Formula  Space group  Case  Method  Result
Hf3NbC4  Pmmm  -  PET-OMAD-S (machine-learned potential)  atomic volume 11.9 Å^3/atom
NiRu3As8  P2/m  -  DFT-r2SCAN  electric field gradient Vzz at Ni 2.50 ×10²¹ V/m²; Ni quadrupolar asymmetry parameter ηQ 0.75; Ni NQCC (absolute value) 9.78 MHz; max. NQR freq. (Ni) 5.33 MHz
Ni3O4 (201)  Cmmm  terminated by O over Ni3O2, from the bulk band edges  r2SCAN+U  surface electron affinity (EA) 5.01 eV
ZrO2(101) [P4_2/nmc]/GeSb2Te4(0001) [R-3m] interface  -  -  r2SCAN+rVV10  work of separation 0.37 J/m2; minimum distance across the interface d_min 2.97 Å; interfacial dipole energy 0.13 eV
Ag2CdSiSeS3  Cm  -  DFT-r2SCAN  aa component of the lattice thermal conductivity tensor at 300 K (BTE with r2SCAN force constants) 0.58 W/(m K); lattice thermal conductivity along the b axis at 300 K (BTE, r2SCAN) 0.57 W/(m K); κL,c(300 K) from DFT (r2SCAN) + phonon BTE 0.50 W/(m K); phonon mean free path at which the normalized cumulative κL reaches 0.5 (BTE with r2SCAN, T = 300 K) 12.9 nm; lattice contribution to the thermal conductivity at 300 K (directional average, single isotope per element, r2SCAN + BTE) 0.54 W/(m K); proportion of heat-carrying phonon scattering due to four-phonon interactions in an r2SCAN BTE calculation at 300 K 28.4 %
L12 TiPt3  -  -  PBEsol+DMFT  maximum dynamically screened moment of a d shell in the paramagnetic state 0.098 μ_B; largest unscreened (instantaneous) d-shell local moment 1.554 μ_B; quasi-particle mass in units of the bare band mass 1.080
Hg5At2  C2/m  -  DFT-HSE06  computed band gap 0.59 eV
BaCaAuTe3  Cmcm  -  r2SCAN+rVV10  CIELAB lightness L* 51; colour parameter a* -4; CIE b* -13; chroma in the CIE L*a*b* colour space 14